Formula	Space group	System	Theory	Frequency below which heat is carried in 100 nm grains (50%) [cm-1]	Frequency below which heat is carried in 100 nm grains (90%) [cm-1]
InAl(BO₃)₂	R-3	absolute temperature 600 K	r²SCAN	124	383
DyBi2O4Br	P4/mmm	at 300 K	r²SCAN	70	317
NaHoP₂O₇	P2₁/c	absolute temperature 300 K	r²SCAN	49	260
CaMnSnO4	Imma	at 600 K	r2SCAN+U	69	263
BaGaGeH	P3m1	absolute temperature 300 K	r²SCAN	69	129
huntite-type DyAl₃(BO₃)₄	-	absolute temperature 300 K	r²SCAN	138	325
α-FeSO₄	-	absolute temperature 600 K	r2SCAN+U	94	231
Mg₃MoN₄	Pmn2₁	absolute temperature 600 K	r²SCAN	122	278